Computed values

At the hybrid DFT (HSE06) level, AlTiAsO6 [P321] shows a unit-cell volume of 251.1 Å³, a number of formula units Z of 3 and a volume per atom of 9.300 Å³.
According to SevenNet-0 (machine-learned potential), LuBiAl2O6 [R3] has a unit-cell volume (hexagonal axes) of 323.2 Å³, a number of formula units Z of 3 and a volume per atom of 10.77 Å³.
According to PET-MAD-S 1.6 (machine-learned potential), LiBrF6 [R-3m] has a unit-cell volume (hexagonal axes) of 389.1 Å³ and a number of formula units Z of 3.
According to PET-OMat-S (machine-learned potential), Sb4Al3P6As [R3m] has a unit-cell volume (hexagonal axes, Z = 3) of 1197 Å³.
At the GFN1-xTB (tight binding) level, TaSnSi8C10 [R3m] shows a unit-cell volume (hexagonal axes) of 703.6 Å³ and a number of atoms in the cell of 60.
According to r2SCAN+rVV10, CsSc2Zr4N7 [P-6m2] has a unit-cell volume (Z = 1) of 186.5 Å³.
According to SevenNet-0 (machine-learned potential), Na3Mn2AsO6 [C2/m] has a unit-cell volume (Z = 2) of 277.6 Å³.
At the hybrid DFT (HSE06) level, Pb3TiO6 [R3] shows a unit-cell volume (hexagonal axes, Z = 3) of 573.6 Å³.
According to DFT (LDA), CoAsO4 [C2/m] has a unit-cell volume (Z = 2) of 117.9 Å³.
At the DFT (PBEsol) level, TiIrSi4 [Amm2] shows a unit-cell volume (12 atoms) of 163.2 Å³.
According to DFT (PBEsol), calcite-type VBO3 [R-3c] has a unit-cell volume (hexagonal axes, Z = 6) of 263.7 Å³.
At the DFT (PBEsol) level, Sr2ScAuS6 [Fm-3m] shows a unit-cell volume of 902.2 Å³ and a number of atoms in the cell of 40.
According to SevenNet-l3i5 (machine-learned potential), TiPtSi [P-62m] has a unit-cell volume of 134.9 Å³ and a number of atoms in the cell of 9.
According to DFT (r2SCAN), La2HfPd9 [P4/mmm] has a unit-cell volume (Z = 1) of 211.0 Å³ and a volume per atom of 17.58 Å³.
According to DFT (PBE), Pb2FeNbO6 [P4/mmm] has a unit-cell volume of 130.4 Å³, a number of formula units Z of 1 and a volume per atom of 13.04 Å³.
At the r2SCAN+rVV10 level, TlIn2PaSe4 [P2/m] shows a unit-cell volume of 230.3 Å³ and a number of atoms in the cell of 8.
At the r2SCAN+U level, cubic Cu3B7O13I boracite shows a unit-cell volume of 1734 Å³ and a number of atoms in the cell of 192.
At the DFT (r2SCAN) level, KTi2SbO6 [Pmm2] shows a unit-cell volume (10 atoms) of 132.1 Å³ and a volume per atom of 13.21 Å³.
According to DFT (PBEsol), MgNa2SnSe4 [I-4] has a unit-cell volume (Z = 2) of 458.6 Å³.
According to rVV10, SnMoS2Se2 [P3m1] has a unit-cell volume of 267.4 Å³ and a number of atoms in the cell of 12.
At the PET-OMat-S (machine-learned potential) level, Ba2LaRh [P4/nmm] shows a unit-cell volume (8 atoms) of 345.4 Å³.
At the DFT (PBEsol) level, Cd3Zn2Se2Te3 [R3m] shows a unit-cell volume (hexagonal axes, 30 atoms) of 875.0 Å³.
At the revPBE+D3 level, Na6Si3OS8 [P21/c] shows a unit-cell volume of 1480 Å³ and a number of atoms in the cell of 72.
At the hybrid DFT (HSE06) level, Rh3Ir [Pm-3m] shows a unit-cell volume (Z = 1) of 54.39 Å³.
According to r2SCAN+rVV10, Ba3Se4I2 [C2/c] has a unit-cell volume of 1291 Å³ and a number of atoms in the cell of 36.
According to r2SCAN+rVV10, CsCa2Cl5 [Cmcm] has a unit-cell volume (32 atoms) of 1126 Å³.
At the hybrid DFT (HSE06) level, Sr3Ca3Sn10 [C2] shows a unit-cell volume of 967.8 Å³ and a number of atoms in the cell of 32.
At the GFN1-xTB (tight binding) level, InGa2AlAs4 [R3m] shows a unit-cell volume (hexagonal axes) of 1147 Å³ and a number of formula units Z of 6.
At the PET-MAD-S 1.6 (machine-learned potential) level, Ta3W2Mo [Cmmm] shows a unit-cell volume of 404.2 Å³ and a number of formula units Z of 4.
At the r2SCAN+D4 level, Li2UN2 [P-3m1] shows a unit-cell volume of 57.55 Å³, a number of formula units Z of 1 and a volume per atom of 11.51 Å³.
According to HISS, W3MoRu2 [Cmmm] has a unit-cell volume of 178.6 Å³, a number of formula units Z of 2 and a volume per atom of 14.88 Å³.
According to MS-PBEl, Co2N [Pnnm] has a unit-cell volume (6 atoms) of 53.46 Å³.